DFT results

triclinic In2Ti4O9 (P-1) | r2SCAN+rVV10, with faces that a learned potential relaxed and DFT didn't | 5 nm particle formation energy from slabs optimized with a machine learning potential rather than DFT: -2.772 eV per atom
trigonal SrMg2O3 (P-3m1) | r2SCAN, with faces that a learned potential relaxed and DFT didn't | 5 nm particle formation energy from slabs optimized with a machine learning potential rather than DFT: -2.726 eV per atom